Compound & Space group & System & Functional & Remark & Result \\
\hline
Zn2GeSiAs4(1 0 1) & I-4 & - & r2SCAN meta-GGA & - & surface energy σ 0.8 J/m² \\
wurtz-stannite Ag2CdSnS4 & - & - & r2SCAN+rVV10 & - & mean Ag on-site force constant 49 N/m; mean Cd on-site force constant 91 N/m; mean Sn on-site force constant 224 N/m; mean S on-site force constant 129 N/m \\
cubic AlP (110) on tetragonal CuGaS2 (110) & - & - & r2SCAN+rVV10 & - & work of separation 1.89 J/m²; minimum interfacial distance 2.23 angstrom; interface dipole Δ -0.0602 eV \\
Rb2PbPuS4 & P2/m & - & r2SCAN+rVV10 & - & maximum sphere-projected spin moment 4.10 μB \\
Y2Co3Si5 & C2/c & - & r2SCAN meta-GGA & - & elastic tensor component C46 -5.1 GPa \\
rhombohedral As2Te3(0001) & - & outermost layer Te, subsurface As, from the bulk band edges & r2SCAN+rVV10 & - & surface ionization potential 4.8 eV \\
Ba3InSe4Br & I4/mcm & V on In's site, in the growth that favours it most & r2SCAN+rVV10 with HSE06 band edges & - & defect formation energy at the valence band maximum (q = +2) -1.76 eV; defect formation energy at the valence band maximum (q = +1) -0.96 eV; defect formation energy at the valence band maximum (q = 0) 0.54 eV; defect formation energy at the valence band maximum (q = -1) 2.68 eV; defect formation energy at the valence band maximum (q = -2) 6.02 eV; defect formation energy at the valence band maximum (q = -3) 9.59 eV \\
Lu6Ge4O17(1 0 -1) & P2/c & - & r2SCAN meta-GGA & - & surface energy σ 1.3 J/m² \\
C6H8CdN10O2 & Fdd2 & - & r2SCAN+rVV10 & - & mean Cd on-site force constant 136 N/m; mean C on-site force constant 857 N/m; mean O on-site force constant 448 N/m; mean N on-site force constant 641 N/m; mean H on-site force constant 226 N/m \\
Ru5AlGe4 & P4/mmm & - & r2SCAN meta-GGA & - & ω_p 5.79 eV; square root of the mean-square Fermi velocity 9.08 ×10⁵ m/s; bulk resistivity × electron mean free path 13.7 ×10⁻¹⁶ Ω m²; ω_p,min 4.70 eV; largest principal plasma frequency 6.27 eV; ρ × λ (best axis) 11.9 ×10⁻¹⁶ Ω m² \\
Ho3ReB7 & Cmcm & neutral B vacancy, site 4c at 0 0.46 0.25, B-rich & r2SCAN meta-GGA & - & formation energy 2.1 eV \\
CuCoS2 & P21/m & - & r2SCAN meta-GGA & - & density 4.836 g/cm3; avg. NN distance r_NN 2.172 angstrom; cell parameter a 5.817 angstrom; unit-cell edge length b 3.355 angstrom; unit cell dimension c 6.849 angstrom; mean separation ⟨d⟩ between cobalt and its 6 closest neighbors 2.255 angstrom \\
C8H12CaN2O8 & P21/c & - & r2SCAN+rVV10 & - & slope of E_g versus pressure -24.7 meV/GPa; theoretical derivative of the band gap with respect to ln V 0.79 eV; theoretical change in the smallest direct energy gap per unit volumetric strain -0.45 eV; modulus of hydrostatic compression 31.8 GPa \\
Mg2SnSiAs4 & I-4 & vacancy on the magnesium sublattice, site 2c at 0 0.5 0.25 & r2SCAN+rVV10 with HSE06 band edges & further charges may be stable & full width at half maximum of the emission band at room temperature for electron capture at charge +2 0.32 eV \\
Cu on amorphous Al2O3 & - & - & r2SCAN meta-GGA & a learned potential made the glass & Φ_m,vac (separated metal slab) 4.30 eV; rigid work of separation 1.10 J/m² \\
TiVW2 & F-43m & - & HSE06 hybrid DFT & - & lowest zone-center optical phonon frequency (negative if imaginary) 169.8 cm⁻¹ \\
TiAs2O7 & P21/c & - & r2SCAN meta-GGA & - & O 2p electron count per atom (filled states) 4.9; O 2p-band center vs. VBM (occupied states) -2.20 eV \\
Na2Ni3F8 & C2/m & - & r2SCAN+U & - & hole band mass in a direction inclined at 4° to [001] 8.6 mₑ; m*_h,b 12 mₑ \\
Mn2Co2PtSb2 & P-4m2 & - & r2SCAN meta-GGA & - & ΔE_f -0.3 eV atom⁻¹ \\
cubic ScRh3 (100)/cubic ScNiBi (100) contact & - & - & r2SCAN+rVV10 with HSE06 band edges & this method failed a lab check: a barrier's change between two metals on one substrate & E_c − E_F at the interface 0.32 eV; E_F − E_v at the interface -0.12 eV \\
Mg2SnO4 & Pbam & free carriers (electrons) & HSE06 with spin–orbit coupling & - & Seebeck coefficient at 900 K and a carrier concentration of 1e+18 cm⁻³ -494 μV K⁻¹; Seebeck coefficient at 900 K and a carrier concentration of 1e+19 cm⁻³ -298 μV K⁻¹; Seebeck coefficient at 900 K and a carrier concentration of 1e+20 cm⁻³ -125 μV K⁻¹ \\
ScAlCO & P63mc & - & r2SCAN meta-GGA & - & square root of the c-axis mean-square displacement (MSD) of Sc at 298 K 0.067 angstrom; u_rms,⊥c(Sc, 298 K) 0.058 angstrom; square root of the c-axis mean-square displacement (MSD) of Al at 298 K 0.053 angstrom; u_rms,⊥c(Al, 298 K) 0.061 angstrom; square root of the c-axis mean-square displacement (MSD) of C at 298 K 0.066 angstrom; u_rms,⊥c(C, 298 K) 0.059 angstrom \\
ScAlO3 & P63cm & - & HSE06 hybrid DFT & - & theoretical band gap 6.3 eV \\
HfTi3Sb2As2 & P3m1 & - & r2SCAN meta-GGA & - & shear elastic modulus 66.5 GPa; Young's modulus E 167 GPa; Poisson's ratio ν 0.26; density 7.51 g/cm3; modulus of hydrostatic compression 113 GPa; universal elastic anisotropy (A_U) 0.90 \\